DFT results

With DFT-r2SCAN, we obtain for Hf5TiZn4 [P4/mmm, No. 123] a modulus of the Ti atomic spin moment with SO coupling of 1.22 μ_B.